Formula  Space group  System  Functional  Remark  Result
diamond cubic Si  Fd-3m  Au on Si's site next to Se on Si's site  r²SCAN  -  binding energy (positive if they attract) (Au_Si(0) + Se_Si(+2) → Au_Si–Se_Si(+2)) 1.10 eV; binding energy (positive if they attract) (Au_Si(0) + Se_Si(+1) → Au_Si–Se_Si(+1)) 1.43 eV; binding energy (positive if they attract) (Au_Si(-1) + Se_Si(+1) → Au_Si–Se_Si(0)) 1.61 eV; binding energy (positive if they attract) (Au_Si(-1) + Se_Si(0) → Au_Si–Se_Si(-1)) 1.43 eV
ordered Hf0.5Zr0.5O2  Pc  Al_Hf–V_O, an ordered alloy  r²SCAN  -  binding energy (positive if they attract) (Al_Hf(0) + v_O(+2) → Al_Hf–v_O(+2)) 0.77 eV; binding energy (positive if they attract) (Al_Hf(-1) + v_O(+2) → Al_Hf–v_O(+1)) 1.15 eV; binding energy (positive if they attract) (Al_Hf(-1) + v_O(+1) → Al_Hf–v_O(0)) 0.86 eV; binding energy (positive if they attract) (Al_Hf(-1) + v_O(0) → Al_Hf–v_O(-1)) 0.40 eV; binding energy (positive if they attract) (Al_Hf(-1) + v_O(-2) → Al_Hf–v_O(-3)) -0.25 eV
rutile SnO2  P42/mnm  Sb on Sn's site next to a vacancy of Sn  HSE  the host may rearrange around Sb_Sn–v_Sn(0); Sb_Sn–v_Sn can rearrange into a lower defect; the host may rearrange around v_Sn(-1); v_Sn can rearrange into a lower defect  binding energy (positive if they attract) (Sb_Sn(+1) + v_Sn(-1) → Sb_Sn–v_Sn(0)) 1.12 eV
2H-WSe2  P63/mmc  Mo on W's site next to a vacancy of W  r²SCAN  -  binding energy (positive if they attract) (Mo_W(0) + v_W(0) → Mo_W–v_W(0)) -0.04 eV; binding energy (positive if they attract) (Mo_W(0) + v_W(-1) → Mo_W–v_W(-1)) -0.01 eV; binding energy (positive if they attract) (Mo_W(0) + v_W(-2) → Mo_W–v_W(-2)) 0.02 eV; binding energy (positive if they attract) (Mo_W(0) + v_W(-3) → Mo_W–v_W(-3)) 0.07 eV
aluminum nitride (AlN)  -  C_N–V_Al  HSE  C_N–v_Al(+5) can rearrange into a lower defect; C_N–v_Al(+5) may not be converged; C_N–v_Al can rearrange into a lower defect; C_N(+4) may not be converged; v_Al can rearrange into a lower defect  binding energy (positive if they attract) (C_N(+4) + v_Al(+1) → C_N–v_Al(+5)) 6.82 eV
zinc-blende Si0.5Ge0.5  -  B_Ge–V_Ge, an ordered alloy  HSE  B_Ge–v_Ge(0) can rearrange into a lower defect; v_Ge(0) can rearrange into a lower defect  binding energy (positive if they attract) (B_Ge(-1) + v_Ge(0) + h⁺ → B_Ge–v_Ge(0)) 0.48 eV
gallium(III) nitride (GaN)  -  Be_Ga–In_Ga  HSE  -  binding energy (positive if they attract) (Fermi level at the valence band's top) 0.09 eV; binding energy (positive if they attract) (Fermi level at mid-gap) 0.07 eV; binding energy (positive if they attract) (Fermi level at the conduction band's bottom) 0.07 eV; binding energy (positive if they attract) (between neutral defects) 0.09 eV
quartz-type germania  -  F_O–Si_Ge  HSE  -  binding energy (positive if they attract) (F_O(+1) + Si_Ge(0) → F_O–Si_Ge(+1)) 0.08 eV
CuAu-I ordered In0.5Ga0.5As  -  S_As–S_As, an ordered alloy  HSE  -  binding energy (positive if they attract) (Fermi level at the valence band's top) -0.24 eV; binding energy (positive if they attract) (Fermi level at mid-gap) -0.24 eV; binding energy (positive if they attract) (Fermi level at the conduction band's bottom) -0.24 eV; binding energy (positive if they attract) (between neutral defects) -0.24 eV
hexagonal lanthana  P-3m1  Hf_La–Si_La  HSE  the host may rearrange around Hf_La–Si_La(+5)  binding energy (positive if they attract) (Hf_La(+1) + Si_La(+1) + 3 h⁺ → Hf_La–Si_La(+5)) 0.76 eV
IGZO (InGaZnO4)  P2/m  Al_Ga–V_In, an ordered alloy  HSE  the host may rearrange around Al_Ga–v_In(0); Al_Ga–v_In can rearrange into a lower defect; the host may rearrange around v_In(0)  binding energy (positive if they attract) (Al_Ga(0) + v_In(0) → Al_Ga–v_In(0)) 0.05 eV
beta-gallium(III) oxide  -  Al_Ga–O_i  HSE  the host may rearrange around Al_Ga–O_i(+2)  binding energy (positive if they attract) (Al_Ga(0) + O_i(+1) + h⁺ → Al_Ga–O_i(+2)) 0.24 eV
zinc(II) selenide (ZnSe)  -  In_Zn–V_Se  r²SCAN  -  binding energy (positive if they attract) (In_Zn(+1) + v_Se(+2) → In_Zn–v_Se(+3)) -1.11 eV; binding energy (positive if they attract) (In_Zn(+1) + v_Se(0) → In_Zn–v_Se(+1)) 1.12 eV
h-BN  P63/mmc  C on B's site next to N on B's site  HSE  N_B(+2) may not be converged  binding energy (positive if they attract) (Fermi level at the valence band's top) -1.80 eV
monoclinic hafnia  -  S_O–N_i  r²SCAN  S_O–N_i(+3) can rearrange into a lower defect; S_O–N_i can rearrange into a lower defect; N_i can rearrange into a lower defect; a level of S_O–N_i may be missing  binding energy (positive if they attract) (S_O(+2) + N_i(+1) → S_O–N_i(+3)) 0.88 eV
cubic yttria  Ia-3  Ca_Y–Ge_Y  HSE  some electrons of Ca_Y–Ge_Y(-4) may be the host's own; some electrons of Ge_Y(-3) may be the host's own  binding energy (positive if they attract) (Fermi level at the conduction band's bottom) -0.64 eV
beta-silicon nitride  -  O_N–O_N  HSE  the host may rearrange around O_N–O_N(-2); the host may rearrange around O_N(-1)  binding energy (positive if they attract) (O_N(-1) + O_N(-1) → O_N–O_N(-2)) 0.60 eV
calcium fluoride (CaF2)  Fm-3m  La_Ca–H_i  PBE0  the host may rearrange around La_Ca–H_i(-1)  binding energy (positive if they attract) (La_Ca(0) + H_i(-1) → La_Ca–H_i(-1)) 0.70 eV
theta-aluminum oxide  -  Ga_Al–Ga_Al  HSE  -  binding energy (positive if they attract) (Ga_Al(0) + Ga_Al(0) → Ga_Al–Ga_Al(0)) 0.00 eV
α-quartz silicon dioxide  -  Al_Si–K_i  PBE0  the host may rearrange around Al_Si–K_i(-2); some electrons of Al_Si–K_i(-2) may be the host's own; the host may rearrange around K_i(-1)  binding energy (positive if they attract) (Al_Si(-1) + K_i(-1) → Al_Si–K_i(-2)) 0.01 eV
4H-silicon carbide  -  P_Si–V_Si  r²SCAN  P_Si–v_Si can rearrange into a lower defect; v_Si can rearrange into a lower defect  binding energy (positive if they attract) (P_Si(+1) + v_Si(-1) → P_Si–v_Si(0)) 0.58 eV; binding energy (positive if they attract) (P_Si(+1) + v_Si(-2) → P_Si–v_Si(-1)) 1.23 eV; binding energy (positive if they attract) (P_Si(+1) + v_Si(-3) → P_Si–v_Si(-2)) 1.61 eV
zinc(II) oxide (ZnO)  -  V_O–V_O  PBE0  v_O–v_O(+4) may not be converged  binding energy (positive if they attract) (v_O(+2) + v_O(+2) → v_O–v_O(+4)) -1.51 eV
2H-tungsten disulphide  -  C_S–O_S  HSE  C_S–O_S(-1) has its parts in two layers  binding energy (positive if they attract) (Fermi level at mid-gap) -0.03 eV
gallium(III) phosphide (GaP)  -  N_P–Te_P  HSE  -  binding energy (positive if they attract) (N_P(0) + Te_P(+1) → N_P–Te_P(+1)) 0.08 eV
cubic indium(III) oxide  -  Sn_In–W_In  HSE  -  binding energy (positive if they attract) (Fermi level at the host's own trapped hole's level) -0.99 eV; binding energy (positive if they attract) (Fermi level at mid-gap) -0.99 eV; binding energy (positive if they attract) (Fermi level at the conduction band's bottom) -0.51 eV; binding energy (positive if they attract) (between neutral defects) -0.51 eV
gallium(III) arsenide (GaAs)  -  Si_Ga–Zn_Ga  HSE  -  binding energy (positive if they attract) (Fermi level at the valence band's top) 0.31 eV; binding energy (positive if they attract) (Fermi level at mid-gap) 0.31 eV; binding energy (positive if they attract) (Fermi level at the conduction band's bottom) 0.31 eV; binding energy (positive if they attract) (between neutral defects) 1.66 eV
bromellite (beryllia)  -  Li_Be–Li_Be  HSE  -  binding energy (positive if they attract) (Li_Be(-1) + Li_Be(0) → Li_Be–Li_Be(-1)) 0.43 eV; binding energy (positive if they attract) (Li_Be(-1) + Li_Be(-1) → Li_Be–Li_Be(-2)) -0.82 eV
sinoite (disilicon dinitride oxide)  -  C_N–H_i  r²SCAN  C_N–H_i(-2) is lower with its parts further apart  binding energy (positive if they attract) (C_N(-1) + H_i(-1) → C_N–H_i(-2)) -0.61 eV
2H-molybdenum disulphide  P6_3/mmc  N_S–O_S  HSE  -  binding energy (positive if they attract) (N_S(-1) + O_S(0) → N_S–O_S(-1)) 0.13 eV
baddeleyite (zirconium dioxide)  -  Ca_Zr–Nb_Zr  HSE  the host may rearrange around Ca_Zr–Nb_Zr(+1); the host may rearrange around Ca_Zr(0)  binding energy (positive if they attract) (Fermi level at the host's own trapped hole's level) 0.20 eV
zinc-blende InP  F-43m  N on P's site next to a vacancy of In  HSE  N_P–v_In(+3) can rearrange into a lower defect; the host may rearrange around N_P–v_In(+3); N_P–v_In can rearrange into a lower defect; v_In(0) can rearrange into a lower defect; the host may rearrange around v_In(0); v_In can rearrange into a lower defect  binding energy (positive if they attract) (N_P(0) + v_In(0) + 3 h⁺ → N_P–v_In(+3)) 2.03 eV
cubic diamond (carbon)  -  P_C–H_i  HSE  P_C–H_i(+2) is lower with its parts further apart  binding energy (positive if they attract) (P_C(+1) + H_i(+1) → P_C–H_i(+2)) -1.16 eV